First-principles data

| Crystal | Symmetry | Theory | Result |
|---|---|---|---|
| hexagonal BiGeSe2I | P6_3mc, no. 186 | r²SCAN+D4 | sliding energy barrier 1.08 meV/Å² |
| trigonal Y3C2 | P-3m1, no. 164 | rev-vdW-DF2 | sliding energy barrier 4.33 meV/Å²; sliding energy barrier (higher value if there are two interlayer gaps) 4.33 meV/Å² |
| monoclinic SiSeS | P2_1/c, no. 14 | optB86b-vdW | sliding energy barrier 1.59 meV/Å²; sliding energy barrier (higher value if there are two interlayer gaps) 1.59 meV/Å² |
| monoclinic TaTe2 | C2/m, no. 12 | r²SCAN+rVV10 | sliding energy barrier 3.79 meV/Å²; sliding energy barrier (higher value if there are two interlayer gaps) 3.79 meV/Å² |
| orthorhombic GaTe | Cmc2_1, no. 36 | r²SCAN+D4 | sliding energy barrier 1.08 meV/Å² |
| EuOI | P4/nmm | r²SCAN+rVV10 | sliding energy barrier 5.16 meV/Å²; sliding energy barrier (higher value if there are two interlayer gaps) 5.16 meV/Å² |
| rhombohedral Cu2YBa2Si2 | R-3m, no. 166 | rev-vdW-DF2 | sliding energy barrier 0.37 meV/Å²; sliding energy barrier (higher value if there are two interlayer gaps) 0.37 meV/Å² |
| orthorhombic ScTe2S | Cmcm, no. 63 | r²SCAN+D4 | sliding energy barrier 3.55 meV/Å²; sliding energy barrier (higher value if there are two interlayer gaps) 3.55 meV/Å² |